Computed values

compound	space group	system	method	remark	result
GeSe2	Pbcn	-	rSCAN	-	density of states N(E) averaged over approximately EF ± 0.4 eV 0.131 states/eV per atom
Na2CaP2S6·8H2O	C2/c	O vacancy, site 8f at 0.18 0.17 0.82, in equilibrium with the phases into which the crystal would decompose	r2SCAN+rVV10 with HSE06 band edges	further charges may be stable	formation energy ΔEf with the Fermi level at the center of the bandgap 0.43 eV
GeIrSe	P21/c	-	r2SCAN	-	mean net atomic charge of Ge from Bader analysis 0.67 e; mean net atomic charge of Ir from Bader analysis -0.33 e; mean net atomic charge of Se from Bader analysis -0.34 e
Rh-In compound RhIn2	Fm-3m	-	RPA@r2SCAN	-	E_form -0.34 eV per atom
cesium ruthenium gallium antimonide (CsRu4Ga2Sb2)	P4/mmm	-	PBEsol	-	calculated density 8.19 g/cm^3; decomposition energy (negative if stable) 207 meV per atom; D(EF) 1.07 per eV per atom
Ba2Sr2Pt2AuZn	P3m1	4/4 superlattice	r2SCAN+SOC	-	computed Eg 0.00 eV
piemontite (Ca2MnAl2Si3O12(OH))	-	(001) slab, outermost layer Ca (out of CaO), subsurface 2 O, 2 O (out of O2H), SiO, Si, Mn, O, CaO, O, O, Si, 2 O, 2 Al, 2 O, Si, O, O, CaO, O, Mn, Si, SiO, O2H, 2 O, O, CaO and 2 Al, from the bulk band edges	r2SCAN+U	-	CBM depth below vacuum 3.87 eV
titanium gallium boride (TiGaB)	P-6m2	(0001) biaxial strain, ε = +0.5%	MACE-MPA-0 (machine-learned potential)	without LO-TO splitting	highest-frequency Γ mode without LO–TO splitting 618 cm⁻¹
sodium silver chloride (NaAg2Cl3)	I4/mmm	-	PET-OMat-S (machine-learned potential)	-	lowest zone-centre optic mode frequency (negative when imaginary) 32.43 cm⁻¹
Y-In-Sn compound Y2InSn3	Cmmm	-	r2SCAN	-	4d-projected local density of states at the Fermi level per eV per yttrium atom 0.49; 5s-projected local density of states at the Fermi level per eV per indium atom 0.048; 5p-projected local density of states at the Fermi level per eV per indium atom 0.37; 5s-projected local density of states at the Fermi level per eV per tin atom 0.051; 5p-projected local density of states at the Fermi level per eV per tin atom 0.29
lithium lanthanum vanadium oxide (LiLa2VO6)	P-1	600 K	r2SCAN	-	median phonon mean free path for heat conduction 7.5 nm; median group speed of heat-conducting phonon modes 2.7 km s⁻¹; median phonon scattering time for heat-carrying modes 2.9 ps
Ba3BiFe2O8	P-3m1	-	r2SCAN+U	-	energy above the hull (EAH) 74 meV per atom; calculated density 6.11 g/cm^3; formation energy E_f calculated with spin–orbit coupling (SOC) -2.158 eV per atom
Sr-Cd-Au compound SrCd3Au4	P3m1	-	r2SCAN	-	density of states N(E) averaged over approximately EF ± 0.2 eV 0.373 states/eV per atom
Ti2MnRh2CuGa2	P-4m2	-	r2SCAN	-	ρ(300 K) 25.0 micro-ohm cm
sodium chromium oxide (NaCr3O8)	C2/m	(001) slab, outermost layer a half-occupied layer of Na, subsurface O, from the bulk band edges	HSE06	-	surface ionization energy 6.81 eV
Sc2GeO5	C2/c	-	r2SCAN	-	static εr 11.3
C17H14AgClN2O5	P2_1/m	-	r2SCAN+rVV10	-	energy above the hull (EAH) 538 meV per atom; cohesive energy of the solid 4.78 eV per atom; calculated density 1.85 g/cm^3
NaGa4N4H	P3m1	temperature: 300	r2SCAN	-	c-axis κ_lat at 300 K from first-principles Boltzmann transport (r²SCAN) 4.20 W/(m·K)
claudetite (As2O3)	P2_1/c	-	a fit to the RPA's screening (on r2SCAN's bands)	-	range-separation parameter of the model dielectric function 1.30 Å⁻¹
Ir-In-Al compound Ir2In2Al	C2/m	-	HSE12s+SOC	-	computed Eg 0.00 eV
La3AgSiSe7	P6_3	silver-on-lanthanum antisite defect	r2SCAN with HSE06 band edges	-	trap level Et − Ev (−/2−) 0.96 eV; trap depth Ec − Et (−/2−) 1.40 eV
sodium tungsten fluoride (Na3WF7)	Cm	-	r2SCAN+U	-	W local moment 0.98 Bohr magnetons
BaAlSi5O2N7	P1	at 600 K	r2SCAN	-	intragranular κ_lat along the a axis (grain size 100 nm) 4.3 W/(m·K); κL ∥ b (within one 100 nm grain) 3.6 W/(m·K); intragranular κ_lat along the c axis (grain size 100 nm) 3.4 W/(m·K)
zinc nickel gold nitride (ZnNi2AuN)	P4/mmm	-	PBEsol	-	average volume per atom 11.5 Å^3/atom
ZnCdHg2SeTe3	Pmm2	-	SCAN	-	computed Eg 0.00 eV
scandium indium hafnium selenide (Sc3In3HfSe8)	R-3m	300 K	r2SCAN+rVV10	-	ω at 50% κph accumulation (100 nm grains) 55 cm⁻¹; ω at 90% κph accumulation (100 nm grains) 220 cm⁻¹
cadmium oxide (CdO)	P6_3mc	-	r2SCAN	-	mean net atomic charge of Cd from Bader analysis 1.20 e; mean net atomic charge of O from Bader analysis -1.20 e
P63/mmc Tm(0001) on Im-3m W(110)	-	-	r2SCAN+rVV10	-	work of separation 3.76 J m⁻²; minimum atom–atom distance between film and substrate 2.81 angstrom; contact potential -1.65 eV
barium osmium cobalt oxide (Ba2OsCoO6)	Fm-3m	-	WC	not the ground state; doubtful: it includes the strain energy of another functional's geometry	E_form -1.87 eV per atom
L12 CoNi3	Pm-3m	-	r2SCAN	-	D(EF) 1.27 per eV per atom
hexagonal Lu(10-10)/orthorhombic ZrO2(100) junction	-	-	r2SCAN+rVV10	-	minimum atom–atom distance between film and substrate 2.03 angstrom; interface dipole (ID) -0.333 eV
Ti-Ni-Al-Bi compound Ti2Ni2AlBi	I-42d	-	r2SCAN	-	shear modulus μ 73.6 GPa; Young's modulus 185 GPa; Poisson ratio (ν) 0.26; calculated density 7.37 g/cm^3; K 128 GPa; elastic anisotropy index Aᵁ 0.01